First-principles data

compound & space group & case & method & remark & formation energy [eV] \\
\hline
In2S & R-3m & neutral In vacancy (3-fold site), 24-atom cell, In-rich & DFT-LDA & doubtful: it includes the strain energy of another functional's geometry & 0.4 \\
tetragonal La$_2$MnPt$_4$Si$_3$ & P$\bar{4}$m2 & neutral vacant La site, 30-atom host supercell, chemical potentials taken from the elemental phases & GGA-PBEsol & not the ground state & 4.5 \\
trigonal ScMnGe & P31m & neutral C in an interstitial position, 27-atom host supercell, chemical potentials taken from the elemental phases & r2SCAN+rVV10 & doubtful: it includes the strain energy of another functional's geometry & 0.4 \\
MgCdSSe & Cm & neutral O interstitial, 36-atom cell, from the pure elements & mBEEF & doubtful: it includes the strain energy of another functional's geometry & -1.0 \\